{"formula": "Sr2PdMoO6", "sg": "#12", "xc": "r2SCAN", "bulk elastic modulus [GPa]": 126}